Calculated properties

- intermetallic Ti8Al (110) (I4/mmm, #139), terminated by 3 Ti over Ti2Al: r2SCAN meta-GGA surface energy 1.87 J/m²
- tantalum ruthenium antimonide TaRuSb (F-43m, #216): r2SCAN shifted to the HSE06 gap direct absorption at 589 nm 0.00 per μm, efficiency of an ideal solar cell 0.5 μm thick by direct absorption 4.4 %
- amorphous Si61La23Al16 oxide: HSE06 hybrid DFT (remark: a learned potential made the glass) calculated gap with tail states 5.676 eV
- calcium platinum germanide Ca4Pt4Ge3 (C2/c, #15): r2SCAN meta-GGA formation energy -1.02 eV per atom
- K9Sm3Si12O32F2 (P-1): r2SCAN meta-GGA electron density of states mass 0.53 m_e, effective density of conduction states at 300 K 9.6e+18 per cm³, distance to the next conduction band 1.11 eV, hole mass 7.8 m_e, hole density of states mass 8.3 m_e, effective density of valence states at 300 K 6e+20 per cm³
- SnSiF6 (C2/c): r2SCAN meta-GGA energy above hull 0.0 meV/atom, cohesive energy 4.69 eV/atom, density 4.24 g/cm³, formation energy with spin-orbit coupling -3.039 eV/atom
- intermetallic Nb4Cu (Fmmm, #69): PET-OMat-S (machine-learned potential) lowest optical phonon at the zone centre (negative if imaginary) 66.19 cm⁻¹
- Rh6IrCu (C2/m), 193Ir Mössbauer spectrum: r2SCAN meta-GGA isomer shift against Ir metal (Ir) 0.83 mm/s
- magnesium chromium vanadium oxide Mg30CrVO32 (P4/mmm, #123): HSE06 hybrid DFT calculated band gap 2.85 eV
- BaPtGe (P213): r2SCAN meta-GGA mean phonon frequency (Ba) 81 cm-1, mean phonon frequency (Pt) 99 cm-1, mean phonon frequency (Ge) 174 cm-1
- C7H10S2 (Fdd2, #43): r2SCAN+rVV10 energy above hull 137 meV/atom, cohesive energy 4.43 eV/atom, density 1.47 g/cm³
- Cu2HgSnSe2Te2 (C2, #5): r2SCAN-L density of states within about 0.4 eV of the Fermi level 0.140 states/eV per atom